When rhombohedral SnCd4Se2Te3 [No. 160] is calculated with hybrid DFT (HSE06), the cell volume (hexagonal axes, Z = 3) is 798.0 Å³ and the volume per atom is 26.60 Å³.
We ran DFT (r2SCAN) on HfZr3CN3 [Pm-3m] and found that its volume of the conventional unit cell (Z = 1) is 97.44 Å³.
When cubic palladium monogermanide (PdGe) [No. 198] is calculated with HSE12s, the unit-cell volume is 124.3 Å³, the number of atoms in the cell is 8 and the volume per atom is 15.54 Å³.
We ran DFT (r2SCAN) on hexagonal Re6IrB3 [No. 186] and found that its cell volume V is 238.0 Å³ and its number of formula units Z is 2.
When monoclinic Hf6Cd4Tl2N3 [No. 12] is calculated with DFT (LDA), the unit cell volume (30 atoms) is 508.2 Å³.
When fluorite-type tin dioxide is calculated with MACE-MPA-0 (machine-learned potential), the unit cell volume is 132.4 Å³, the number of formula units Z is 4 and the volume per atom is 11.03 Å³.
We ran DFT (r2SCAN) on orthorhombic BaYAgS3 [No. 63] and found that its unit-cell volume is 585.8 Å³ and its number of atoms in the cell is 24.
When monoclinic PtBrCl3 [No. 9] is calculated with r2SCAN+rVV10, the unit-cell volume is 493.4 Å³ and the number of formula units Z is 4.
We ran r2SCAN+rVV10 on orthorhombic nickel monoboride (NiB) [No. 63] and found that its unit cell volume (8 atoms) is 62.80 Å³.
When L-antimony(III) oxyfluoride [No. 62] is calculated with r2SCAN+rVV10, the cell volume is 193.4 Å³ and the number of atoms in the cell is 12.
When orthorhombic Li4Ca4SbPAs2 [No. 42] is calculated with PET-OMAD-S (machine-learned potential), the unit-cell volume (48 atoms) is 1028 Å³.
When tetragonal TiPdRhGa [No. 119] is calculated with PET-OMAD-S (machine-learned potential), the unit cell volume is 113.3 Å³ and the number of formula units Z is 2.
When Ba4Pd4Li3CuZn4 [R3m] is calculated with hybrid DFT (HSE06), the unit cell volume (hexagonal axes, Z = 3) is 1185 Å³.
When tetragonal Ir4Rh4Zn4Al3In [No. 111] is calculated with DFT (r2SCAN), the volume of the conventional unit cell is 220.4 Å³ and the number of formula units Z is 1.
When monoclinic AsSb3S3Te3 [No. 6] is calculated with rev-vdW-DF2, the unit cell volume is 279.7 Å³, the number of formula units Z is 1 and the volume per atom is 27.97 Å³.
We ran PBE+D3(BJ) on monoclinic ScVAs3I3 [No. 6] and found that its volume of the unit cell (Z = 1) is 221.7 Å³.
We ran r2SCAN+rVV10 on SrPd2As2 [I4/mmm] and found that its cell volume is 196.0 Å³ and its number of formula units Z is 2.
When orthorhombic NaLaZr2O6 [No. 65] is calculated with DFT (r2SCAN), the unit cell volume (20 atoms) is 272.6 Å³ and the volume per atom is 13.63 Å³.
When YSi3 [Cmcm] is calculated with DFT (r2SCAN), the unit cell volume is 304.6 Å³, the number of formula units Z is 4 and the volume per atom is 19.04 Å³.
We ran DFT (r2SCAN) on UIr3 [Pm-3m] and found that its unit cell volume is 65.17 Å³ and its number of formula units Z is 1.
We ran r2SCAN+U on MgFeO(BO3) [Pnma] and found that its unit cell volume is 270.2 Å³, its number of atoms in the cell is 28 and its volume per atom is 9.650 Å³.
We ran DFT (PBE) on tetragonal Ta3SbS10 [No. 99] and found that its volume of the unit cell is 541.8 Å³ and its number of formula units Z is 1.
We ran SevenNet-l3i5 (machine-learned potential) on orthorhombic perovskite potassium niobate and found that its unit cell volume is 137.1 Å³, its number of atoms in the cell is 10 and its volume per atom is 13.71 Å³.
We ran PET-MAD-S 1.6 (machine-learned potential) on tetragonal Zr2AlSb3 [No. 115] and found that its unit-cell volume is 137.0 Å³ and its number of formula units Z is 1.
We ran r2SCAN+rVV10 on MgB4 [Pnma] and found that its volume of the unit cell (20 atoms) is 176.8 Å³.
When Hg2ICl [I4mm] is calculated with r2SCAN+D4, the unit cell volume is 258.6 Å³ and the number of formula units Z is 2.
When Cs2AuAlI6 [P4/mmm] is calculated with DFT (PBE), the unit cell volume is 407.9 Å³ and the number of formula units Z is 1.
We ran SevenNet-0 (machine-learned potential) on tetragonal TaSbO5 [No. 107] and found that its volume of the unit cell is 263.9 Å³, its number of formula units Z is 2 and its volume per atom is 18.85 Å³.
When tetragonal niobium monoxide (NbO) [No. 129] is calculated with DFT (r2SCAN), the volume of the conventional unit cell is 46.52 Å³ and the number of formula units Z is 2.
When monoclinic Ba2Al2O5 [No. 12] is calculated with DFT (r2SCAN), the conventional cell volume is 254.1 Å³ and the number of formula units Z is 2.
When rhombohedral ReAg2Cl6 [No. 148] is calculated with rev-vdW-DF2, the cell volume V (hexagonal axes, Z = 3) is 614.4 Å³.
We ran DFT (PBEsol) on monoclinic ScNbSe4 [No. 12] and found that its cell volume V is 641.3 Å³, its number of atoms in the cell is 24 and its volume per atom is 26.72 Å³.